DFT results

HSE06 predicts that zircon-type titanium orthosilicate has a conventional cell volume of 230.2 Å³, a number of atoms in the cell of 24 and a volume per atom of 9.590 Å³. r2SCAN gives zinc-blende boron arsenide a conventional cell volume (Z = 4) of 109.6 Å³ and a volume per atom of 13.69 Å³. vdW-DF-cx gives ThOSe (thorium oxyselenide) (P4/nmm) a conventional cell volume of 112.8 Å³ and a number of atoms in the cell of 6. r2SCAN gives HfTiTaB6 (P6mm) a conventional cell volume of 82.35 Å³, a number of formula units Z of 1 and a volume per atom of 9.150 Å³.